Task: estimate the DFT (r2SCAN) result for Hf2VN3 in C2/m.
Answer: bulk modulus 256 GPa

Q: What does DFT (r2SCAN) give for monoclinic Lu2 O5 Ti1 in C2/c?
A: The bulk modulus is 163 GPa.

Task: estimate the hybrid DFT (HSE06) result for NiAs-type manganese(II) telluride.
Answer: calculated smallest direct band-gap energy Eg,dir 2.14 eV
In the lab, it shows a smallest direct gap of 1.3 eV (NiAs type, approximate).

Task: estimate the DFT (PBEsol) result for trigonal As2 Ca1 Mg2 in P-3m1 (at 2 GPa).
Answer: directionally averaged long-wavelength refractive index 3.022

Q: What does DFT (r2SCAN) give for rhombohedral C3 In2 N6 in R-3c?
A: The calculated density is 3.75 g/cc, the energy relative to competing phases is -2 meV/atom and the cohesion energy is 5.16 eV atom⁻¹.

Task: estimate the DFT (PBE) result for CuPO3 in I-4m2.
Answer: volume 24.3 Å³ per atom

Q: What does DFT (r2SCAN) give for RaGaH3 in R3m?
A: The volume is 16.6 Å³ per atom.

Task: estimate the r2SCAN+rVV10 result for monoclinic Br4 C1 Cd2 Se2 in P2/m.
Answer: magnetic moment per atom 0.00 μB per atom

Q: What does r2SCAN+rVV10 give for monoclinic Fe2 I8 Sn1 in C2/m?
A: The magnetic moment per atom is 0.00 μB per atom.

Task: estimate the r2SCAN+D4 result for tetragonal lutetium molybdate in P-4.
Answer: calculated density 6.35 g/cc and energy relative to competing phases 78 meV/atom

Q: What does rev-vdW-DF2 give for monoclinic Ca1 Ge4 Sn1 Te6 in Cm?
A: The magnetic moment per atom is 0.00 μB per atom.

Q: What does isotropic Eliashberg theory in PBEsol give for rock salt hafnium monocarbide in Fm-3m?
A: The isotropic Eliashberg Tc is 0.0 K.

Task: estimate the hybrid DFT (HSE06) result for CuAu-ordered GaSb0.5As0.5.
Answer: calculated smallest direct band-gap energy Eg,dir 0.66 eV
Experimentally, GaSb0.5As0.5 (alloy, F-43m) has a band gap of 0.81 eV.

Q: What does r2SCAN0 give for tetragonal lithium trifluoroberyllate in I4_1/a?
A: The magnetic moment per atom is 0.00 μB per atom.

Q: What does DFT (PBEsol) give for cubic lithium antimonide (-0.8% uniaxial strain along [110])?
A: The bulk modulus is 34 GPa.

Q: What does DFT (PBE) give for tetragonal barium manganate in I4_1/amd?
A: The magnetic moment per atom is 0.17 μB per atom.